compound & symmetry & system & method & remark & result & experimental value \\
\hline
AgScS2 & P-3m1 & interstitial S & r²SCAN with HSE06 band edges & - & unpaired electrons (charge +2) 2; unpaired electrons (charge +1) 1; unpaired electrons (charge 0) 0.00; unpaired electrons (charge -2) 0.00 & - \\
NASICON-type SrZr$_{4}$(PO$_{4}$)$_{6}$ & - & Zr 3d5/2 core level & hybrid DFT (HSE06) & - & binding energy from the valence band top 178.55 eV & - \\
In3AlAs4 & P-43m & (210) surface, ending in half a plane of In over As & r²SCAN+rVV10 & - & tensile surface stress averaged over directions 1.1 N/m & - \\
corundum-type Ti$_{2}$O$_{3}$ & #167 & - & DFT (r2SCAN) & - & formation energy -3.16 eV/atom & formation enthalpy = -1518 kJ/mol (298 K) \\
MgFeGe$_{2}$O$_{6}$ & #15 & - & HSE06, on the structure from r²SCAN+U, of the electrons alone, at long wavelengths & - & refractive index 1.820; birefringence 0.052 & - \\
largely disordered BePd on amorphous ZrO2 with 4.5 O/nm² between them & - & - & r²SCAN with HSE06 band edges & a learned potential made the glass; doubtful & hole barrier 3.858 eV & - \\
TiVInC & P63mc & - & WC & - & computed band gap 0.00 eV & - \\
Zr2InAl & P4/mmm & +1% biaxial strain in the (100) plane & DFT (PBEsol) & - & lowest optical phonon at the zone centre (negative if imaginary) 98.61 cm⁻¹ & - \\